First-principles data

BaIn6 (I4/mmm) by r2SCAN meta-GGA → E$_{form}$ -0.31 eV/atom